DFT results

HSE06+SOC run on HgAsP (space group R3m, No. 160) finished: intrinsic Seebeck coefficient along the a axis at 600 K = -682 μV/K, intrinsic Seebeck coefficient along the a axis at 900 K = -507 μV/K, thermopower S (undoped, c direction, 600 K) = 381 μV/K, thermopower S (undoped, c direction, 900 K) = 265 μV/K
HSE06+SOC run on CuCdGaS₃ (space group Cm, No. 8) finished: undoped Seebeck coefficient at 900 K = -474 μV/K